Computed values

| Formula | Symmetry | Theory | −ΔH<sub>f</sub>/V from the RPA [kJ/cm³] |
|---|---|---|---|
| Sc<sub>2</sub>Pt<sub>6</sub>B | R-3m, No. 166 | derived from r2SCAN and from the RPA on formation and cohesion (on r2SCAN's orbitals) | 10.26 |